Crystal & Symmetry & Case & Functional & Remark & Result \\
\hline
CFe₂Si₂Sr₂ & #12 & - & r2SCAN meta-GGA & - & field gradient Vzz (Si) 4.03 ×10²¹ V/m²; field gradient's asymmetry (Si) 0.69; field gradient Vzz (C) -3.34 ×10²¹ V/m²; field gradient's asymmetry (C) 0.01 \\
SrTi2O5 & C2 & - & r2SCAN meta-GGA & - & distance to the next valence band 0.42 eV \\
AlInN₂ & #33 & aluminum interstitial, in equilibrium with the host's decomposition products & r²SCAN with HSE06 band edges & further charges may be stable & formation energy with Fermi level at valence band top (charge +3) 0.23 eV; formation energy with Fermi level at valence band top (charge +2) 2.57 eV; formation energy with Fermi level at valence band top (charge +1) 5.20 eV; formation energy with Fermi level at valence band top (charge 0) 7.95 eV \\
CdSe/CdₓMg₁₋ₓSe (x = 0.3125) heterojunction (substrate: InP(001)) & - & - & HSE06+SOC & - & electron barrier from the first layer into the second 0.847 eV; hole barrier from the first layer into the second 0.543 eV; theoretical first layer's gap 1.30 eV; theoretical second layer's gap 2.69 eV \\
Bi₂Mg₄O₉ & #165 & hydrogen in an interstitial position, in equilibrium with the host's decomposition products & r²SCAN with HSE06 band edges & further charges may be stable & formation energy with Fermi level in mid gap 0.17 eV \\
In₂SiY₅ & #55 & - & r2SCAN meta-GGA & - & states at the Fermi level 0.56 per eV per atom \\
AlCo & #166 & - & PET-OMAD-S (machine-learned potential) & - & volume 11.2 Å³ per atom \\
wurtzite-stannite CdCu₂GeS₄ & - & Cd(3d) photoemission peak, reference: cadmium, in space group 194 & r2SCAN meta-GGA & - & binding energy from the valence band top 405.26 eV; binding energy shift 0.06 eV; initial state part of the shift -0.88 eV; screening part of the shift 0.94 eV \\
InTaS2 & P-6m2 & - & r²SCAN+rVV10, with faces that a learned potential relaxed and DFT didn't & - & formation energy of a 5 nm particle, from slabs that a learned potential relaxed and DFT didn't -0.871 eV per atom \\
Fe₂Ga₄Sc & #139 & at 8 GPa & MS0 & - & density of states within about 0.2 eV of the Fermi level 0.338 states/eV per atom; spin polarisation near the Fermi level 3.20 %; largest spin moment on one atom 1.742 μB \\
C₉H₁₂N₂O₇S & #2 & - & r²SCAN+rVV10 & - & field gradient Vzz (S) 1.75 ×10²¹ V/m²; field gradient's asymmetry (S) 0.74; quadrupole coupling size (S) 2.94 MHz; highest NQR line (S) 1.60 MHz \\
Br₁₀CoEr₆ & #2 & T = 300 K & r²SCAN+rVV10 & - & cubic forces at classical thermal displacements percent of harmonic 20; four phonon percent of heat carrying phonons scattering 10; tunnelling percent of conductivity 10 \\
S₂Sn & #227 & - & r2SCAN meta-GGA & - & band edge's slope at 300 K (conduction edge at a fixed lattice) -0.17 meV/K; band edge's zero point shift (conduction edge at a fixed lattice) -51 meV; band edge's shift at 300 K (conduction edge at a fixed lattice) -81 meV \\
BaCdSr₂ & #99 & - & HSE06 hybrid DFT & - & lowest optical phonon at the zone centre (negative if imaginary) 50.99 cm⁻¹ \\
MgO & #72 & - & r2SCAN meta-GGA & - & nearest neighbours (Mg–O) 1.99 Å \\
In(101) on AgCoO₂(0001) & - & - & r²SCAN+rVV10 & this method failed a lab check: work of separation & work of separation 2.28 J/m² \\